Crystal  Space group  Method  Formation enthalpy [eV atom⁻¹]
YMn2H  C2/m  DFT (r2SCAN)  -0.2